Calculated properties

| Formula | Symmetry | Case | Functional | Remark | Result |
|---|---|---|---|---|---|
| Cd₂P₃I | C2/c | - | r²SCAN | - | average Cd Bader charge 0.72 e; average P Bader charge -0.30 e; average I Bader charge -0.54 e |
| Sc₃Au₄In | P4/mmm | - | r²SCAN | metallic, and in good metals electrons carry most of the heat | ratio of bulk modulus to shear modulus 3.62; longitudinal wave speed cL 3.69 km s⁻¹; S-wave velocity VS 1.66 km s⁻¹; Debye velocity 1.87 km s⁻¹; Debye temperature TD 208 K; glass limit of κ_lat 0.54 W/(m·K) |
| TiRh₅ | Cmmm | at 15 GPa | HISS | - | calculated band gap Eg 0.00 eV |
| FeTiRuO₆ | P3̄1c | - | r2SCAN+U | - | Nv at 300 K 4e+20 cm⁻³; E(VB) − E(VB−1) in the spin channel of the valence-band maximum 0.00 eV; separation of the valence-band edges of the two spin channels 0.62 eV |